Computed values

LaSc2N3 (space group C2/m) | r²SCAN | cell volume V: 972.7 Å³ | number of atoms in the cell: 72 | volume per atom: 13.51 Å³
Al7 Ni3 Pt2 Rh2 (space group P4/mmm, tetragonal) | MACE-MPA-0 (machine-learned potential) | unit cell volume (Z = 1): 184.7 Å³
Be2 Hg1 S2 Se1 (space group R3m, rhombohedral) | GGA-PBEsol | unit cell volume (hexagonal axes): 327.8 Å³ | number of atoms in the cell: 18
Pm1 Sn3 U1 (space group Cmmm, orthorhombic) | r²SCAN | volume of the unit cell (20 atoms): 547.4 Å³